Task: estimate the r²SCAN result for Mo3P2 [Pnma, no. 62].
Answer: unscreened plasma energy of free electrons 2.90 eV, least unscreened plasma energy over polarisations 2.17 eV, lowest plasmon 23.17 eV, sunlight absorbed by an opaque piece 43 %, daylight through a 10 nm film 18 % and width of hyperbolic range 0.00 eV

Q: What does r²SCAN give for In6GaSn2 [C2/m, no. 12]?
A: The unscreened plasma energy of free electrons is 7.49 eV, the least unscreened plasma energy over polarisations is 7.17 eV, the lowest plasmon is 11.76 eV, the plasmonic quality −ε1/ε2 at 633 nm is 1.9, the sunlight absorbed by an opaque piece is 13 % and the daylight through a 10 nm film is 12 %.

Q: What does r²SCAN give for HfTaNb2 [P4/mmm]?
A: The unscreened plasma energy of free electrons is 6.90 eV, the least unscreened plasma energy over polarisations is 5.95 eV, the lowest plasmon is 13.19 eV, the plasmonic quality −ε1/ε2 at 633 nm is 0.80, the sunlight absorbed by an opaque piece is 32 % and the daylight through a 10 nm film is 38 %.

Task: estimate the r²SCAN+rVV10 result for FrPdTe [C2/m, no. 12].
Answer: unscreened plasma energy of free electrons 2.71 eV, least unscreened plasma energy over polarisations 0.22 eV, lowest plasmon 2.02 eV, width of clear window above plasmon 0.00 eV, sunlight absorbed by an opaque piece 70 % and daylight through a 10 nm film 80 %

Task: estimate the r²SCAN result for CaPd2Al [Pmmn, no. 59].
Answer: unscreened plasma energy of free electrons 4.90 eV, least unscreened plasma energy over polarisations 2.67 eV, lowest plasmon 6.90 eV, plasmonic quality −ε1/ε2 at 633 nm 0.95, sunlight absorbed by an opaque piece 33 % and daylight through a 10 nm film 43 %

Q: What does r²SCAN give for Ca4Ir2Zn3 [C2/m]?
A: The unscreened plasma energy of free electrons is 3.28 eV, the least unscreened plasma energy over polarisations is 2.58 eV, the lowest plasmon is 8.40 eV, the plasmonic quality −ε1/ε2 at 633 nm is 0.28, the sunlight absorbed by an opaque piece is 43 % and the daylight through a 10 nm film is 40 %.

Q: What does r²SCAN give for ScTa2Fe3 [P4/mmm, no. 123]?
A: The unscreened plasma energy of free electrons is 3.22 eV, the lowest plasmon is 19.44 eV, the sunlight absorbed by an opaque piece is 44 %, the daylight through a 10 nm film is 19 % and the mean interband ε2 from 800 to 2500 nm is 33.

Q: What does r²SCAN give for ZrTa3Ni2 [Fmm2, no. 42]?
A: The unscreened plasma energy of free electrons is 3.54 eV, the least unscreened plasma energy over polarisations is 3.14 eV, the lowest plasmon is 19.13 eV, the plasmonic quality −ε1/ε2 at 633 nm is 0.23, the sunlight absorbed by an opaque piece is 36 % and the daylight through a 10 nm film is 20 %.

Task: estimate the r²SCAN result for Ti3S [I-4, no. 82].
Answer: unscreened plasma energy of free electrons 1.67 eV, least unscreened plasma energy over polarisations 1.45 eV, lowest plasmon 20.21 eV, plasmonic quality −ε1/ε2 at 633 nm 0.02, sunlight absorbed by an opaque piece 41 % and daylight through a 10 nm film 20 %

Task: estimate the r²SCAN result for La2Ir4GaSi3 [P-4m2, no. 115].
Answer: unscreened plasma energy of free electrons 3.86 eV, least unscreened plasma energy over polarisations 2.63 eV, lowest plasmon 16.31 eV, sunlight absorbed by an opaque piece 46 %, daylight through a 10 nm film 28 % and width of hyperbolic range 0.00 eV

Q: What does r²SCAN give for Sc3MgC [Pm-3m, no. 221]?
A: The unscreened plasma energy of free electrons is 2.06 eV, the lowest plasmon is 7.47 eV, the sunlight absorbed by an opaque piece is 54 %, the daylight through a 10 nm film is 23 % and the mean interband ε2 from 800 to 2500 nm is 14.

Q: What does r²SCAN+rVV10 give for Y6C2O [C2/m, no. 12]?
A: The unscreened plasma energy of free electrons is 2.54 eV, the least unscreened plasma energy over polarisations is 1.40 eV, the lowest plasmon is 12.83 eV, the sunlight absorbed by an opaque piece is 56 %, the daylight through a 10 nm film is 50 % and the width of hyperbolic range is 0.00 eV.

Task: estimate the r²SCAN result for Sr2Pt2In [C2/c, no. 15].
Answer: unscreened plasma energy of free electrons 2.41 eV, least unscreened plasma energy over polarisations 2.01 eV, lowest plasmon 10.44 eV, plasmonic quality −ε1/ε2 at 633 nm 0.17, sunlight absorbed by an opaque piece 44 % and daylight through a 10 nm film 31 %

Q: What does r²SCAN give for Sc4RuRh2Sn [R-3m]?
A: The unscreened plasma energy of free electrons is 4.11 eV, the least unscreened plasma energy over polarisations is 3.85 eV, the lowest plasmon is 13.16 eV, the sunlight absorbed by an opaque piece is 43 %, the daylight through a 10 nm film is 40 % and the width of hyperbolic range is 0.00 eV.

Task: estimate the r²SCAN result for BaAu2ZnSn [I-4m2, no. 119].
Answer: unscreened plasma energy of free electrons 4.45 eV, least unscreened plasma energy over polarisations 3.64 eV, lowest plasmon 10.93 eV, plasmonic quality −ε1/ε2 at 633 nm 0.53, sunlight absorbed by an opaque piece 37 % and daylight through a 10 nm film 25 %

Task: estimate the r²SCAN result for YMgCu2 [Fm-3m, no. 225].
Answer: unscreened plasma energy of free electrons 5.61 eV, lowest plasmon 12.78 eV, plasmonic quality −ε1/ε2 at 633 nm 1.4, sunlight absorbed by an opaque piece 32 %, daylight through a 10 nm film 58 % and mean interband ε2 from 800 to 2500 nm 25

Task: estimate the r²SCAN result for Y3IrPdAgIn3 [P-6].
Answer: unscreened plasma energy of free electrons 3.57 eV, least unscreened plasma energy over polarisations 2.74 eV, lowest plasmon 12.51 eV, plasmonic quality −ε1/ε2 at 633 nm 0.06, sunlight absorbed by an opaque piece 43 % and daylight through a 10 nm film 25 %

Task: estimate the r²SCAN result for Ru2AlGe [Pmma, no. 51].
Answer: unscreened plasma energy of free electrons 6.21 eV, least unscreened plasma energy over polarisations 5.60 eV, lowest plasmon 1.69 eV, width of clear window above plasmon 0.00 eV, sunlight absorbed by an opaque piece 43 % and daylight through a 10 nm film 40 %

Q: What does r²SCAN give for Fe2Ni7 [P-62m]?
A: The unscreened plasma energy of free electrons is 5.71 eV, the least unscreened plasma energy over polarisations is 5.05 eV, the plasmonic quality −ε1/ε2 at 633 nm is 0.35, the sunlight absorbed by an opaque piece is 32 %, the daylight through a 10 nm film is 16 % and the width of hyperbolic range is 0.00 eV.

Task: estimate the r²SCAN result for Heusler Rh2MnGe [Fm-3m].
Answer: unscreened plasma energy of free electrons 4.72 eV, lowest plasmon 19.29 eV, sunlight absorbed by an opaque piece 50 %, daylight through a 10 nm film 28 % and mean interband ε2 from 800 to 2500 nm 18

Task: estimate the r²SCAN result for Y2Zn2Sn [P4/mbm, no. 127].
Answer: unscreened plasma energy of free electrons 2.86 eV, least unscreened plasma energy over polarisations 2.81 eV, lowest plasmon 13.70 eV, sunlight absorbed by an opaque piece 44 %, daylight through a 10 nm film 21 % and width of hyperbolic range 0.00 eV

Q: What does r²SCAN give for NiRhIn2 [P4/mmm, no. 123]?
A: The unscreened plasma energy of free electrons is 5.79 eV, the least unscreened plasma energy over polarisations is 4.50 eV, the lowest plasmon is 12.10 eV, the plasmonic quality −ε1/ε2 at 633 nm is 0.12, the sunlight absorbed by an opaque piece is 43 % and the daylight through a 10 nm film is 39 %.

Q: What does r²SCAN give for La2Au4Ga3Sn [P-4m2]?
A: The unscreened plasma energy of free electrons is 5.09 eV, the least unscreened plasma energy over polarisations is 4.48 eV, the lowest plasmon is 12.67 eV, the plasmonic quality −ε1/ε2 at 633 nm is 0.35, the sunlight absorbed by an opaque piece is 39 % and the daylight through a 10 nm film is 28 %.

Q: What does r²SCAN give for Ca4Au3Si [Pmm2, no. 25]?
A: The unscreened plasma energy of free electrons is 3.35 eV, the least unscreened plasma energy over polarisations is 2.47 eV, the lowest plasmon is 11.49 eV, the plasmonic quality −ε1/ε2 at 633 nm is 0.16, the sunlight absorbed by an opaque piece is 43 % and the daylight through a 10 nm film is 42 %.